Compound & Symmetry & System & Functional & Remark & Result \\
\hline
Mg₂Zr₂PdPtIn₂ & P4̄m2 & - & SCAN+rVV10 & - & density of states within about 0.2 eV of the Fermi energy 0.328 states/eV per atom \\
Sc₃CoIn₂ & P4/mmm & - & GGA-PBEsol & - & density of states within about 0.2 eV of the Fermi energy 0.587 states/eV per atom; spin polarization near the Fermi level -6.51 %; largest local spin magnetic moment μ_spin 0.701 μ_B \\
CaScMn₂Ge₂ & P3̄m1 & - & AM05 & - & density of states within about 0.2 eV of the Fermi energy 0.780 states/eV per atom; spin polarization near the Fermi level -56.35 %; largest local spin magnetic moment μ_spin 3.221 μ_B \\
Sc3Zr & P63/mmc & - & GGA-PBEsol & - & density of states within about 0.2 eV of the Fermi energy 1.811 states/eV per atom \\
Rh₄Co₅Ni & P6̄m2 & - & r2SCAN meta-GGA & - & density of states within about 0.2 eV of the Fermi energy 0.964 states/eV per atom; spin polarization near the Fermi level -19.89 %; largest local spin magnetic moment μ_spin 2.034 μ_B \\
Sr2FeO2F2 & I4/mmm & -3.6% uniaxial strain along [110] & TM & - & density of states within about 0.2 eV of the Fermi energy 0.283 states/eV per atom; spin polarization near the Fermi level -76.16 %; largest local spin magnetic moment μ_spin 3.037 μ_B \\
HfTaAl₂ & Cmmm & at the lattice parameters of TiTaAl₂ & WC & - & density of states within about 0.2 eV of the Fermi energy 0.536 states/eV per atom; average electron speed at the Fermi level 5.181 10⁵ m/s \\
HfRhPdSn & F4̄3m & - & DFT-LDA & - & density of states within about 0.2 eV of the Fermi energy 0.589 states/eV per atom; average electron speed at the Fermi level 3.859 10⁵ m/s \\
orthorhombic OsB2 & Pmmn & at 3 GPa & revTPSS & - & density of states within about 0.2 eV of the Fermi energy 0.200 states/eV per atom \\
ScC2 & C2/m & - & WC & - & density of states within about 0.2 eV of the Fermi energy 0.108 states/eV per atom \\
Hf₆AlGaN₂ & Amm2 & - & BEEF-vdW & - & density of states within about 0.2 eV of the Fermi energy 0.490 states/eV per atom \\
Zr₄TiIn & P4/mmm & - & r2SCAN meta-GGA & - & density of states within about 0.2 eV of the Fermi energy 1.148 states/eV per atom \\
Rh5Ni & P4/mmm & (110) surface, 5.7 Å film & GGA-PBEsol & doubtful & density of states within about 0.2 eV of the Fermi energy 1.737 states/eV per atom \\
HfCoNiSi₃ & R3m & +1% equibiaxial strain in (0001) & DFT-LDA & - & density of states within about 0.2 eV of the Fermi energy 0.367 states/eV per atom \\
ZnY₂ & P4/mmm & - & WC & - & density of states within about 0.2 eV of the Fermi energy 1.240 states/eV per atom \\
InBiS₂ & R3̄m & +1.6% equibiaxial strain in (0001) & GGA-PBEsol & - & density of states within about 0.2 eV of the Fermi energy 0.146 states/eV per atom; strain-induced change in total energy 4.000 meV atom⁻¹; average in-plane normal stress (+ tensile, − compressive) 1.743 GPa \\